- rhombohedral Cd3HgS3Se (space group #160): r2SCAN meta-GGA lowest zone-centre optic mode frequency (negative when imaginary) 21.73 cm-1
- monoclinic FeAsO4 (space group #14): r2SCAN+U elastic modulus c46 -1.6 GPa
- monoclinic Pd2IrCa8 (space group #12): r2SCAN meta-GGA ε″ (interband, 3 eV) 5.4, ε″ (interband, 5 eV) 4.8
- Ca3BN3 (space group P4/mmm): GW (G0W0 from r2SCAN) computed direct band gap 1.73 eV, quasiparticle renormalization factor Z at the VBM 0.74, QP weight at the CBM 0.81
- Ni3Se2(01-12)/ZrS3(001) interface: r2SCAN+rVV10 (remark: this method failed a lab check: work of separation) work of separation per unit area 0.22 J m-2
- orthorhombic MnSr3As3 (space group #62): r2SCAN+rVV10 root-mean-square displacement of Sr along one axis at 298 K 0.107 Å, root-mean-square displacement of Mn along one axis at 298 K 0.100 Å, root-mean-square displacement of As along one axis at 298 K 0.104 Å
- cubic FeLiK2Cl6 (space group #225): r2SCAN+U total magnetic moment per atom 0.00 μB/atom
- trigonal RhNaK2H6 (space group #164): PBEsol+DMFT long-time d-shell moment in the paramagnet (maximum over sites) 0.023 Bohr magnetons, instantaneous d-shell moment (maximum over sites) 1.047 Bohr magnetons
- rhombohedral HgMgO2 (space group #166), point defect F_O, in equilibrium with the phases into which the crystal would decompose: r2SCAN with HSE06 band edges formation energy at the VBM for charge state +1 -0.57 eV, formation energy at the VBM for charge state 0 1.45 eV, formation energy at the VBM for charge state -1 4.27 eV
- amorphous Al54K25Si16Sr5 oxide: r2SCAN+rVV10 (remark: a learned potential made the glass; this method failed its lab check; its conductivities tend to be low) vibrational thermal conductivity at 100 K in the Allen–Feldman model 0.396 W/m-K, vibrational thermal conductivity at 150 K in the Allen–Feldman model 0.540 W/m-K, vibrational thermal conductivity at 200 K in the Allen–Feldman model 0.638 W/m-K, vibrational thermal conductivity at 250 K in the Allen–Feldman model 0.707 W/m-K, vibrational thermal conductivity at 400 K in the Allen–Feldman model 0.824 W/m-K, vibrational thermal conductivity at 500 K in the Allen–Feldman model 0.862 W/m-K
- monoclinic PdNi3Ti2HfAs4 (space group #6): r2SCAN meta-GGA N(EF) 0.21 per eV per atom
- Y3Cu4Si4 (space group Immm): r2SCAN meta-GGA bulk modulus 114 GPa
- AgCrF4 (space group P21/c): r2SCAN+U volume 12.9 Å3/atom
- triclinic C24H30N8O6S2 (space group #2): r2SCAN+rVV10 main component Vzz of the EFG tensor at S -1.40 ×10²¹ V/m², asymmetry parameter η of the S EFG tensor 0.34, abs(CQ) for S 2.34 MHz, highest ν_NQR(S) 1.19 MHz
- rhombohedral Au3Sr2 (space group #166): r2SCAN meta-GGA interband ε2 averaged over 800–2500 nm 25
- Hf2Pt2Sn (space group P4/mbm): r2SCAN meta-GGA colour parameter L* 79, a* 1, CIELAB yellow-blue coordinate b* 0.00, CIE 1976 a,b chroma 1
- monoclinic La6Si2AsTe3 (space group #12): r2SCAN+rVV10 Te-5p N(EF) per eV per Te atom 0.047
- Mg2KGaS4 (space group I-42m): PET-MAD-S 1.6 (machine-learned potential) lowest zone-centre optic mode frequency (negative when imaginary) 97.53 cm-1
- orthorhombic Fe10YLa (space group #47): r2SCAN meta-GGA ρ × λ (worst axis) 18.5 ×10⁻¹⁶ Ω m², spin polarization of the current 58 %
- Ca5P3O12F(0001) on top of BaAgSb(0001): r2SCAN+rVV10 with HSE06 band edges valence band offset Ev(Ca5P3O12F) − Ev(BaAgSb) -5.72 eV, conduction band offset Ec(Ca5P3O12F) − Ec(BaAgSb) 1.47 eV
- tetragonal ZnRhNi6 (space group #123): r2SCAN meta-GGA ε″ (interband, 0.5 eV) 61, ε″ (interband, 0.75 eV) 69, ε″ (interband, 1 eV) 66, ε″ (interband, 1.25 eV) 43, ε″ (interband, 1.5 eV) 32, ε″ (interband, 2 eV) 24
- tetragonal Al2Ir2Mn2TaZr (space group #115): r2SCAN+SOC magnetocrystalline anisotropy coefficient -5.81 MJ/m³, E_MAE -2.2 meV per magnetic atom
- tetragonal Mo3B2 (space group #127), (301) surface: r2SCAN meta-GGA surface energy 3.11 J m-2
- orthorhombic Sn4CaSe5 (space group #71), p-type transport: HSE06+SOC peak relaxation-time-normalized power factor at 300 K 5.2 ×10¹⁰ W/(m K² s), peak relaxation-time-normalized power factor at 600 K 16 ×10¹⁰ W/(m K² s), peak relaxation-time-normalized power factor at 900 K 32 ×10¹⁰ W/(m K² s)